DFT results

[derived from r2SCAN and from AFQMC on cohesion (with the RPA's size correction)] orthorhombic LiSi2N3 in Cmc2_1: cohesive energy per volume by AFQMC = 0.580 eV/Å³